Q: What does optB88-vdW give for Va_Sb[0] (site 3 of 3) in ScSb3Se4Te2 in P1 (30-atom cell) (remark: doubtful)?
A: The net spin moment of the cell is 0.303 μB and the largest spin moment on one atom is 0.112 μB.